First-principles data

r2SCAN meta-GGA run on orthorhombic TlAg2AsS4 (space group I222) finished: energy above the convex hull = 0.0 meV/atom, cohesive energy Ec = 3.05 eV/atom, ρ_calc = 5.42 g/cc, SOC-corrected formation energy = -0.211 eV/atom
r2SCAN meta-GGA run on orthorhombic TaMo2 (space group Cmcm) finished: shear modulus G = 113 GPa, modulus of elasticity = 294 GPa
r2SCAN meta-GGA run on tetragonal HfTaAl6 (space group P4/mmm) finished: Vzz(Hf) = -9.97 ×10²¹ V/m², asymmetry parameter of the electric field gradient at Hf = 0.00, absolute value of eQV_zz/h at the hafnium nucleus = 813 MHz, highest-frequency Hf NQR line = 174 MHz, Vzz(Ta) = -23.5 ×10²¹ V/m², asymmetry parameter of the electric field gradient at Ta = 0.00
HSE06 hybrid DFT run on non-crystalline Si3N4, Ag at an interstitial site (Ag_i), mean across sites (remark: this method failed its lab check in oxides; a learned potential made the glass; often metastable; the carrier often lies away from the defect) finished: charge-state transition level (2+/1+) referenced to the VBM = -0.04 eV, charge-state transition level (2+/1+) under the CBM = 4.25 eV
r2SCAN meta-GGA run on orthorhombic Sr3Ga2Ge2 (space group Immm) finished: resistivity–mean free path product along the worst axis = 285 ×10⁻¹⁶ Ω m²
r2SCAN meta-GGA run on monoclinic Ca2Pt3O8 (space group C2/m) finished: energy above the convex hull = 19 meV/atom, cohesive energy Ec = 4.90 eV/atom, ρ_calc = 7.74 g/cc, SOC-corrected formation energy = -1.546 eV/atom
HSE06 hybrid DFT run on trigonal CuNbF6 (space group P-31c) finished: computed Eg^dir = 1.95 eV, computed Eg^SOC = 1.92 eV
r2SCAN meta-GGA run on ScNbRu (space group Pmmm) finished: formation energy from the elements = -0.31 eV/atom
r2SCAN meta-GGA run on orthorhombic YPb2 (space group Cmcm) finished: Fermi-level density of states = 0.45 per eV per atom
r2SCAN+U and HSE06 run on monoclinic Cr(SeO3)2 (space group P21/c) finished: static k value = 15.6
r2SCAN + SOC run on orthorhombic Cs3IO5 (space group Cmcm), free holes (remark: The holes are so heavy that they may hop rather than move in bands, which the calculation assumes) finished: largest ratio of power factor to scattering time at 300 K = 4.2 ×10¹⁰ W/(m K² s), largest ratio of power factor to scattering time at 600 K = 3.6 ×10¹⁰ W/(m K² s), largest ratio of power factor to scattering time at 900 K = 3.1 ×10¹⁰ W/(m K² s)
r2SCAN meta-GGA run on monoclinic K3Na2IrO6 (space group C2/m) finished: Vzz(Na) = 1.14 ×10²¹ V/m², asymmetry parameter of the electric field gradient at Na = 0.25, absolute value of eQV_zz/h at the sodium nucleus = 2.87 MHz, highest-frequency Na NQR line = 1.45 MHz